Calculated properties

According to r²SCAN+rVV10, the bcc Cs(100)/rhombohedral RbNdO2(0001) interface (remark: this method failed a lab check: work of separation) has a work of separation of 0.49 J/m^2.

At the r²SCAN level, HgCuAgSiTe4 [I-4] shows a ρ of 6.36 g/cm³, an energy above the lowest-energy combination of other phases of 3 meV/atom and a cohesive energy per atom of 2.76 eV/atom.